Computed values

- Ga2AuBa (space group Cmcm): r²SCAN electrons per atom (filled shells, Ba 5p) 5.9, band centre from the Fermi level (filled shells, Ba 5p) -13.92 eV, electrons per atom (filled shells, Au 5d) 9.5, band centre from the Fermi level (filled shells, Au 5d) -5.21 eV, electrons per atom (filled shells, Ga 4s) 1.4, band centre from the Fermi level (filled shells, Ga 4s) -5.88 eV
- RbNa2AlF6 (space group P21/c): r²SCAN distance to the next valence band 0.00 eV
- CaYAuSe3 (space group P21/m): r²SCAN field gradient Vzz (Ca) 1.39 ×10²¹ V/m², field gradient's asymmetry (Ca) 0.66, quadrupole coupling size (Ca) 1.37 MHz, highest NQR line (Ca) 0.280 MHz, field gradient Vzz (Y) 1.18 ×10²¹ V/m², field gradient's asymmetry (Y) 0.11
- Mg2CaBaSi2 (space group P-3m1): r²SCAN plasma frequency 1.54 eV, rms Fermi velocity 4.81 ×10⁵ m/s, resistivity times mean free path 104 ×10⁻¹⁶ Ω m², lowest plasma frequency 1.48 eV, highest plasma frequency 1.65 eV, resistivity times mean free path along best axis 95.2 ×10⁻¹⁶ Ω m²
- UCa2Li3S6 (space group C2/m): r²SCAN energy above hull 0.0 meV/atom, cohesive energy 4.56 eV/atom, density 3.54 g/cm³, formation energy with spin-orbit coupling -1.895 eV/atom
- Pu2SeS2 (space group Immm): r2SCAN+rVV10 shifted to the HSE06 gap computed onset above band gap 0.03 eV, onset of direct absorption at 10 per μm 2.33 eV, direct absorption at 589 nm 7.5 per μm, efficiency of an ideal solar cell 0.5 μm thick by direct absorption 22.6 %
- Fe4ScB4 (space group P2_1/m): r²SCAN nearest neighbours (B–B) 1.70 Å, nearest neighbours (Fe–B) 1.94 Å, nearest neighbours (Sc–B) 2.57 Å
- Sn2Cu2CaTe4 (space group I-4m2): r2SCAN+rVV10 net magnetic moment 0.00 μB/atom
- ScAgS2O8 (space group C2/m): MACE-MPA-0 (machine-learned potential) volume 15.3 Å³/atom
- Al3CuY8 (space group P6_3mc): r²SCAN states at the Fermi level per eV per atom of its element (Y 4d) 1.15, states at the Fermi level per eV per atom of its element (Cu 3d) 0.24, states at the Fermi level per eV per atom of its element (Al 3p) 0.32
- half-Heusler titanium cobalt antimonide (space group F-43m), (210) surface, NSP calculation: r²SCAN surface energy 2.13 J/m2
- TlRb2Cs3Br6 (space group C2/m): r2SCAN+rVV10 shifted to the HSE06 gap refractive index at long wavelengths 1.70, electronic permittivity 2.90, refractive index at 589 nm 1.74, birefringence at long wavelengths 0.004, birefringence at 589 nm 0.005, Abbe number 28